First-principles data

r2SCAN+rVV10 predicts that Mo5P3 (P63/mcm) has a cell volume V of 220.5 Å³ and a number of formula units Z of 2.